| formula | symmetry | method | result |
|---|---|---|---|
| CsNaPdSe2 | Imm2 | MACE-MPA-0 (machine-learned potential) | conventional cell volume 303.3 Å³; number of formula units Z 2 |
| MgScTi | I4mm | GGA-PBEsol | conventional cell volume 123.1 Å³; number of formula units Z 2 |
| CaAu<sub>4</sub>Al<sub>8</sub> | I4/mmm, #139 | r²SCAN | conventional cell volume 453.2 Å³; number of formula units Z 2 |
| Ti2Co5NiAl4 | I4/mmm | HSE12s | conventional cell volume (24 atoms) 282.2 Å³ |
| Co<sub>12</sub>PdRu<sub>3</sub> | P-6m2, #187 | MACE-MPA-0 (machine-learned potential) | conventional cell volume 189.9 Å³; number of atoms in the cell 16 |
| NbV<sub>3</sub>Rh<sub>12</sub> | Im-3m, #229 | PET-MAD-S 1.6 (machine-learned potential) | conventional cell volume 438.1 Å³; number of atoms in the cell 32 |
| MoVSeTe<sub>3</sub> | P3m1, #156 | rev-vdW-DF2 | conventional cell volume 143.8 Å³; number of formula units Z 1 |
| W2Mo3Te6Cl6 | Cm | r2SCAN+rVV10 | conventional cell volume (Z = 2) 852.7 Å³; volume per atom 25.08 Å³ |
| LaMg | Imma, #74 | optB88-vdW | conventional cell volume 252.2 Å³; number of formula units Z 4 |
| dicalcium nitride (Ca<sub>2</sub>N) | R-3m, #166 | r²SCAN | conventional cell volume (hexagonal axes) 216.9 Å³; number of atoms in the cell 9 |
| In3S4 | C2/m | MS0 | conventional cell volume (Z = 2) 326.7 Å³ |
| TiWN<sub>2</sub> | P-6m2, #187 | GGA-PBEsol | conventional cell volume (Z = 1) 39.06 Å³ |
| AgGaGeSe<sub>4</sub> | I-4, #82 | PET-OMat-S (machine-learned potential) | conventional cell volume (Z = 2) 370.0 Å³ |
| Rb<sub>2</sub>SnCd<sub>2</sub>Te<sub>4</sub> | C2/m, #12 | r2SCAN+SOC | conventional cell volume 664.3 Å³; number of formula units Z 2 |
| Zr<sub>2</sub>AuCu | I4/mmm, #139 | HSE | conventional cell volume 148.3 Å³; number of atoms in the cell 8 |
| half-Heusler HfCoBi | - | MACE-MPA-0 (machine-learned potential) | conventional cell volume 238.3 Å³; number of formula units Z 4 |